Calculated properties

formula, symmetry, functional, result
Ca1 Cu2 Pd1, R3m, HISS, unit-cell volume (hexagonal axes) 231.2 Å³; number of formula units Z 3; volume per atom 19.26 Å³
N11 Si6 Y3, P4bm, MACE-MPA-0+D3(BJ) (machine-learned potential), unit-cell volume (40 atoms) 470.7 Å³
Ba1 In1 Mg1 Sr1, F-43m, PBEsol, unit-cell volume (16 atoms) 562.9 Å³
Cu1 Ga3 In1 Tl1, P4/nmm, r2SCAN, unit-cell volume (Z = 2) 249.7 Å³
Ba1 Ca1 Hf2 O6, P4mm, MACE-MPA-0 (machine-learned potential), unit-cell volume (10 atoms) 145.3 Å³
WC-type VN, P-6m2, r2SCAN, unit-cell volume 16.96 Å³; number of formula units Z 1
Cl6 Cs1 Mn1 Tl1, F-43m, r²SCAN+U, unit-cell volume (36 atoms) 1088 Å³; volume per atom 30.23 Å³
ethenetetracarbonitrile, P42/mnm, HSE06, unit-cell volume (Z = 2) 423.4 Å³; volume per atom 21.17 Å³